Computed values

[DFT-HSE06] MgGeAs2 (space group Pna21): unit cell volume (16 atoms) = 396.8 Å³
[DFT-PBEsol] ScTlTe2O8 (space group P-3m1): unit cell volume (Z = 1) = 217.0 Å³
[DFT-PBEsol] HfCo3P2 (space group P6/mmm): unit cell volume = 72.05 Å³, number of formula units Z = 1, volume per atom = 12.01 Å³
[rigid-ion Morse (force field)] Sc2O3 (space group R-3c): conventional cell volume (hexagonal axes, Z = 6) = 352.3 Å³
[DFT-PBEsol] MgGaAs (space group C2): conventional cell volume (12 atoms) = 268.5 Å³
[DFT-PBE] La2Zn17 (space group R-3m): unit-cell volume (hexagonal axes) = 965.3 Å³, number of formula units Z = 3
[r2SCAN+rVV10] CuSc2O (space group R3m): unit cell volume (hexagonal axes) = 173.0 Å³, number of formula units Z = 3, volume per atom = 14.41 Å³
[SevenNet-0+D3(BJ) (machine-learned potential)] BaNiF6 (space group R-3m): unit cell volume (hexagonal axes) = 332.1 Å³, number of atoms in the cell = 24